{"compound": "PtSnSeS2", "space_group": "C2/m", "system": "-0.75% biaxial strain in the (010) plane", "method": "r2SCAN+rVV10", "maximum first-shell bond length around sulfur [angstrom]": 2.438, "perpendicular strain ε_⊥ along the (010) normal [%]": 0.180}